Crystal  Symmetry  Functional  Cell volume per atom [A^3/atom]
Y3Zr  Pm-3m  HSE06  30.0
HfPd₂F₈  C2/m  r2SCAN  14.0
K₃TlSe₂O₆  P3̄  r2SCAN  19.4
Bi2Ge2S5  Pnma  r2SCAN  24.4